La6CoRh [R-3] by r²SCAN -> magnetization M 0.00 μB per atom
La<sub>3</sub>MoO<sub>7</sub> [#31] by r2SCAN+U -> magnetization M 0.09 μB per atom
Sr<sub>2</sub>MgPtO<sub>6</sub> [#225] by r²SCAN -> magnetization M 0.00 μB per atom
CsYAc2Sb2Te2 [R-3m] by r2SCAN+rVV10 -> magnetization M 0.00 μB per atom